Simulation summary

## Cs1 Ga1 P2 (P2₁), temperature: 900, carriers: holes, doping: 19
r2SCAN's bands with HSE06's correction to the gap (with spin-orbit coupling) results
calculated band gap with spin-orbit coupling: 2.44 eV

## Ag4 Sb3 Te8 (C2/m)
r2SCAN+rVV10 results
calculated band gap with spin-orbit coupling: 0.00 eV

## Cu1 Si1 Ta4 (I422)
r2SCAN results
calculated band gap with spin-orbit coupling: 0.00 eV

## As26 Ga27 N1 (P1)
HSE06 results
calculated band gap with spin-orbit coupling: 0.97 eV

## P2 Th1 (Pnma)
r2SCAN results
calculated band gap with spin-orbit coupling: 0.00 eV

## Te1 Tl2 (P-3m1)
HSE06+D3 results
calculated band gap with spin-orbit coupling: 0.00 eV
energy above competing phases: 9 meV/atom

## TaV4B6 (Cmmm)
r2SCAN results
calculated band gap with spin-orbit coupling: 0.00 eV

## Au1 Pd1 Si2 Yb1 (I-4m2)
r2SCAN results
calculated band gap with spin-orbit coupling: 0.00 eV

## Co1 Cu2 Te3 (C2/m)
HSE06 results
calculated band gap with spin-orbit coupling: 0.00 eV

## Mo2 Ta1 W1 (Imm2)
r2SCAN results
calculated band gap with spin-orbit coupling: 0.00 eV

## CdSiP₁.₅As₀.₅ (I-42d), random solid solution
HSE06 results
calculated band gap with spin-orbit coupling: 1.88 eV

## L12 CuAu₃
r2SCAN results
calculated band gap with spin-orbit coupling: 0.00 eV
lab value: band gap = 0 eV (ordered L1_2, metallic, no gap)

## O47 W17 (P2/m)
r2SCAN results
calculated band gap with spin-orbit coupling: 0.00 eV

## Au1 Br5 Rb1 (C2/c)
HSE06 results
calculated band gap with spin-orbit coupling: 0.00 eV

## PdPtCu4 (Cmcm)
r2SCAN results
calculated band gap with spin-orbit coupling: 0.00 eV

## telluronevskite (Bi₃TeSe₂)
HSE06 results
calculated band gap with spin-orbit coupling: 0.07 eV

## Sb5 W1 Zr10 (I422)
r2SCAN results
calculated band gap with spin-orbit coupling: 0.00 eV

## Zr3Te4S2 (P3m1)
HSE06 results
calculated band gap with spin-orbit coupling: 0.00 eV

## Sn0.738Zr0.262O2 (P42/mnm), random alloy
HSE06 results
calculated band gap with spin-orbit coupling: 3.64 eV
calculated gap bowing: -0.92 eV

## La2Ga6Sn (P-3m1)
r2SCAN results
calculated band gap with spin-orbit coupling: 0.00 eV

## La2RhIr3Si4 (P-4m2)
r2SCAN results
calculated band gap with spin-orbit coupling: 0.00 eV

## B1 Br4 Dy4 I1 (C2/m)
r2SCAN+rVV10 results
remark: 4f levels left out
calculated band gap with spin-orbit coupling: 0.00 eV

## Ca2 Ir1 Ni3 Si4 (P-4m2)
r2SCAN results
calculated band gap with spin-orbit coupling: 0.00 eV

## ordered Sr₀.₂Ca₀.₈Au (P4/mmm)
r2SCAN results
calculated band gap with spin-orbit coupling: 0.00 eV